crystalline W3YN4/a-HfO2, with 7 interfacial O atoms per nm² / r²SCAN with HSE06 band edges (remark: a learned potential made the glass; doubtful) / φ_Bp 3.148 eV
WS2 (P63/mmc), N migration by the interstitial mechanism, bulk 2H, charge -1 / HSE06 / E_m in the (0 0 1) plane 2.77 eV
Mg2HgSe3 (Cmc21), (110) surface / r2SCAN / surface formation energy 0.33 J m-2
MoMn2 (P63/mmc, no. 194), double counting: fixed, bands: r2scan, kelvin: 600 / r²SCAN+DMFT at 600 K with a fixed double counting / smaller of the magnetic-ion shares of the valence and conduction band edge states in DMFT, taken as 0 when no gap exists or a wide band sets it 0.00 %
LuTi3N4 (P63/mmc, no. 194) / MACE-MPA-0 (machine-learned potential) (remark: without LO-TO splitting) / maximum zone-center phonon frequency (no LO-TO splitting) 607 1/cm
Ti2ON2 (P1, no. 1) / r²SCAN+rVV10 / shear modulus 116 GPa / E 299 GPa
C2H6BaN8O4 (C2/c, no. 15) / r²SCAN+rVV10 / distance to the convex hull 204 meV/atom / atomization energy per atom 4.54 eV/atom / ρ 2.74 g/cm^3
non-crystalline Sn0.52Zn0.25Zr0.13W0.1Ox / r²SCAN+rVV10 (remark: a learned potential made the glass) / mass density 6.236 g/cm^3 / E 116 GPa / average cation CN 5.50 / mean bond distance 2.037 Å / formation energy -2.03 eV/atom